First-principles data

Compound	Method	Remark	Result
melt-quenched amorphous 87.6SiO₂·6.7B₂O₃·5.6Al₂O₃	r2SCAN+rVV10	a learned potential made the glass; the cells have voids	harmonic phonon specific heat at 100 K 0.270 J/g·K; harmonic phonon specific heat at 150 K 0.422 J/g·K; harmonic phonon specific heat at 200 K 0.551 J/g·K; harmonic phonon specific heat at 250 K 0.660 J/g·K; harmonic phonon specific heat at 300 K 0.753 J/g·K; harmonic phonon specific heat at 400 K 0.896 J/g·K
amorphous Cu56B22P22	r²SCAN	a learned potential made the glass	harmonic phonon specific heat at 100 K 0.274 J/g·K; harmonic phonon specific heat at 150 K 0.359 J/g·K; harmonic phonon specific heat at 200 K 0.413 J/g·K; harmonic phonon specific heat at 250 K 0.448 J/g·K; harmonic phonon specific heat at 300 K 0.472 J/g·K; harmonic phonon specific heat at 400 K 0.502 J/g·K
amorphous Sn63Zn20Al17 oxide	r2SCAN+rVV10	a learned potential made the glass	harmonic phonon specific heat at 500 K 0.499 J/g·K; harmonic phonon specific heat at 600 K 0.516 J/g·K
amorphous Hf79Mg16La5 oxide	r2SCAN+rVV10	a learned potential made the glass	harmonic phonon specific heat at 500 K 0.348 J/g·K; harmonic phonon specific heat at 600 K 0.359 J/g·K
melt-quenched amorphous Hf₀.₆₇Zr₀.₃₃O₁.₆₀₇N₀.₂₆₂	r2SCAN+rVV10	a learned potential made the glass	harmonic phonon specific heat at 500 K 0.357 J/g·K; harmonic phonon specific heat at 600 K 0.369 J/g·K
melt-quenched amorphous 72.8SnO₂·15.6Ga₂O₃·11.6WO₃	r2SCAN+rVV10	a learned potential made the glass	harmonic phonon specific heat at 500 K 0.456 J/g·K; harmonic phonon specific heat at 600 K 0.473 J/g·K
melt-quenched amorphous Ge₃₇Se₁₃S₅₀	r2SCAN+rVV10	a learned potential made the glass	harmonic phonon specific heat at 100 K 0.257 J/g·K; harmonic phonon specific heat at 150 K 0.332 J/g·K; harmonic phonon specific heat at 200 K 0.378 J/g·K; harmonic phonon specific heat at 250 K 0.405 J/g·K; harmonic phonon specific heat at 300 K 0.422 J/g·K; harmonic phonon specific heat at 400 K 0.441 J/g·K
a-Co₇₈Hf₁₄Nb₈	r²SCAN	a learned potential made the glass	harmonic phonon specific heat at 500 K 0.311 J/g·K; harmonic phonon specific heat at 600 K 0.313 J/g·K